| Crystal | Space group | System | Functional | Remark | Result |
|---|---|---|---|---|---|
| Si<sub>5</sub>Se<sub>6</sub> | C2/m | - | BLYP | - | density of states within about 0.4 eV of the Fermi energy 0.344 states/eV per atom |
| Y10CuAu | I4/mmm | - | r2SCAN | - | density of states within about 0.4 eV of the Fermi energy 1.400 states/eV per atom |
| Ni<sub>5</sub>CoS<sub>8</sub> | F-43m | Se dopant on a S site (next to 4 Ni), 6.25% Se-doped | SCAN+rVV10 | - | density of states within about 0.4 eV of the Fermi energy 0.532 states/eV per atom |
| AuCu4In | F-43m | - | PBEsol | - | density of states within about 0.4 eV of the Fermi energy 0.340 states/eV per atom |
| CrB-type MnB | - | Sc dopant on a Mn site, 1 in every 12 substituted | HSE12s | doubtful: it relaxed to a cell whose proportions differ from the given one's by over 8% | density of states within about 0.4 eV of the Fermi energy 0.218 states/eV per atom; degree of spin polarisation around E<sub>F</sub> -8.80 %; net magnetic moment of the simulation cell (spin only) 44.62 μ_B; largest single-site spin moment (m<sub>max</sub>) 4.193 μ_B |
| Ge<sub>3</sub>Sb<sub>2</sub>Se<sub>3</sub>Te<sub>3</sub> | Cm | In dopant on a Ge site (site 2 of 3), 1 in every 9 substituted | LDA | - | density of states within about 0.4 eV of the Fermi energy 0.305 states/eV per atom |
| Ir<sub>3</sub>Ru<sub>2</sub>NiBa<sub>3</sub>As<sub>6</sub> | F222 | +1.2% equibiaxial strain in (100) | HSE06 | - | density of states within about 0.4 eV of the Fermi energy 0.449 states/eV per atom; strain energy E<sub>s</sub> 3.106 meV per atom; avg. in-plane stress (+ = tension) 1.871 GPa |
| GaAu<sub>6</sub>Mg<sub>5</sub> | C2/m | - | mBEEF | doubtful | density of states within about 0.4 eV of the Fermi energy 0.315 states/eV per atom |
| orthorhombic LaAu2ZnSn intermetallic | F222, #22 | - | optB88-vdW | - | density of states within about 0.4 eV of the Fermi energy 0.520 states/eV per atom |
| TiZrNb<sub>2</sub>Si<sub>4</sub> | Pm | - | TPSS | - | density of states within about 0.4 eV of the Fermi energy 0.503 states/eV per atom |
| Co<sub>4</sub>ScSb<sub>2</sub> | P4<sub>2</sub>/mnm | Nb dopant on a Sc site, 1 in every 4 substituted | r2SCAN | - | density of states within about 0.4 eV of the Fermi energy 0.683 states/eV per atom; degree of spin polarisation around E<sub>F</sub> -52.04 %; net magnetic moment of the simulation cell (spin only) 24.38 μ_B; largest single-site spin moment (m<sub>max</sub>) 1.681 μ_B |
| Pt<sub>2</sub>V<sub>2</sub>Se<sub>5</sub>Te<sub>3</sub> | P3m1 | - | LDA | - | density of states within about 0.4 eV of the Fermi energy 0.628 states/eV per atom; degree of spin polarisation around E<sub>F</sub> 55.11 %; largest single-site spin moment (m<sub>max</sub>) 1.419 μ_B |
| PtRu | P-6m2 | - | PBEsol | - | density of states within about 0.4 eV of the Fermi energy 1.354 states/eV per atom |
| NiCo<sub>5</sub>Se<sub>8</sub> | F-43m | fixed Co<sub>5</sub>NiS<sub>8</sub> cell | PBEsol | - | density of states within about 0.4 eV of the Fermi energy 0.405 states/eV per atom |
| ZrS | P4/nmm | Mg dopant on a Zr site, 25% Mg-doped | LAK | doubtful: it relaxed to a cell whose proportions differ from the given one's by over 8% | density of states within about 0.4 eV of the Fermi energy 0.221 states/eV per atom |
| Nb<sub>3</sub>TiS<sub>8</sub> | P-3m1 | - | rev-vdW-DF2 | - | density of states within about 0.4 eV of the Fermi energy 0.504 states/eV per atom |
| Ti<sub>8</sub>SiC<sub>3</sub> | R-3m | +2.4% equibiaxial strain in (10-10) | vdW-DF-cx | - | density of states within about 0.4 eV of the Fermi energy 0.744 states/eV per atom |
| SnZn<sub>4</sub>AuCuLa<sub>2</sub>Ge | Amm2 | - | HSE06 | - | density of states within about 0.4 eV of the Fermi energy 0.335 states/eV per atom; maximum zone-centre phonon frequency ω<sub>max</sub> of the modelled cell 238.7 cm⁻¹; energy relative to the composition-weighted average of La<sub>2</sub>CuAuZn<sub>4</sub>Ge<sub>2</sub> and La<sub>2</sub>CuAuZn<sub>4</sub>Sn<sub>2</sub> in their Amm2 forms -0.044 meV per atom |
| RuMoV<sub>2</sub> | P4/mmm | - | r2SCAN | - | density of states within about 0.4 eV of the Fermi energy 0.612 states/eV per atom |
| Hg<sub>2</sub>Ag<sub>4</sub>CaSr<sub>5</sub> | C2/m | - | SOGGA | - | density of states within about 0.4 eV of the Fermi energy 0.734 states/eV per atom |
| AlCu<sub>5</sub>Ni<sub>2</sub>Pt<sub>2</sub> | C2 | - | PBEsol | - | density of states within about 0.4 eV of the Fermi energy 0.550 states/eV per atom |
| Ta2V3W | R-3m | neutral V-on-W antisite, 24-atom cell | HISS+SOC | - | density of states within about 0.4 eV of the Fermi energy 0.579 states/eV per atom |
| orthorhombic Cu<sub>2</sub>GeSe<sub>3</sub> | - | Al dopant on a Ge site, 1 in every 5 substituted | vdW-DF-cx | - | density of states within about 0.4 eV of the Fermi energy 0.255 states/eV per atom |
| MnCo2Sn | P4/mmm | - | r2SCAN | - | density of states within about 0.4 eV of the Fermi energy 0.742 states/eV per atom; degree of spin polarisation around E<sub>F</sub> -13.09 %; Voigt–Reuss–Hill shear modulus 88.94 GPa; Young's modulus E in the Hill approximation 223.1 GPa; elastic stiffness c11 282.8 GPa; elastic stiffness c12 68.10 GPa |